* KBiMnCl6 in P-31c: r2SCAN+U+rVV10 electron density of states mass 1.2 m_e, effective density of conduction states at 300 K 3.1e+19 per cm³, distance to the next conduction band of its spin 0.00 eV, distance to the conduction bottom of the other spin 0.07 eV, hole mass 22 m_e, hole density of states mass 11 m_e
* RbSi3As3 in Pbam: r2SCAN+rVV10 electron density of states mass 1.3 m_e, effective density of conduction states at 300 K 3.7e+19 per cm³, distance to the next conduction band 0.00 eV, hole mass 3.2 m_e, hole density of states mass 6.5 m_e, effective density of valence states at 300 K 4.1e+20 per cm³